First-principles data

Formula; Symmetry; Method; Result
orthorhombic TaTiAu8; Cmmm; DFT (r2SCAN); "cell volume V 347.4 Å³; number of atoms in the cell 20"
rhombohedral Tl3MoO3F3; R3; DFT (r2SCAN); cell volume (hexagonal axes, Z = 3) 551.4 Å³